Simulation summary

Task: estimate the SevenNet-l3i5 (machine-learned potential) result for SrSi4O9 in P-6c2, No. 188.
Answer: cell volume 342.9 Å³ and number of formula units Z 2

Q: What does r²SCAN+U+rVV10 give for FeF3·2H2O in C2/m, No. 12?
A: The cell volume is 186.0 Å³ and the number of atoms in the cell is 20.

Q: What does r²SCANh give for VTi15S32 in C2/m, No. 12?
A: The cell volume is 1885 Å³ and the number of formula units Z is 2.

Task: estimate the r²SCANh result for perovskite potassium magnesium fluoride.
Answer: cell volume (Z = 1) 62.60 Å³

Q: What does PBE give for tantalum trichloride (TaCl3) in C2/m, No. 12?
A: The cell volume (16 atoms) is 440.5 Å³.

Q: What does r2SCAN give for Al5Ga2As2Sb5 in R3m, No. 160?
A: The cell volume (hexagonal axes, 42 atoms) is 1152 Å³ and the volume per atom is 27.42 Å³.

Task: estimate the r2SCAN result for LiAcC2O6 in C2/c, No. 15.
Answer: cell volume (40 atoms) 480.4 Å³

Task: estimate the PBEsol result for Si9C in Cm, No. 8.
Answer: cell volume (20 atoms) 353.8 Å³

Task: estimate the PBEsol result for TiSc2N3 in I4/mmm, No. 139.
Answer: cell volume 125.2 Å³, number of formula units Z 2 and volume per atom 10.43 Å³

Q: What does rev-vdW-DF2 give for chalcopyrite copper gallium sulfide?
A: The cell volume (Z = 4) is 305.7 Å³.

Task: estimate the SevenNet-l3i5 (machine-learned potential) result for CrWN2 in I4mm, No. 107.
Answer: cell volume 87.06 Å³ and number of formula units Z 2

Task: estimate the r2SCAN result for Li7TlGa8Te16 in P-4.
Answer: cell volume (32 atoms) 1005 Å³ and volume per atom 31.41 Å³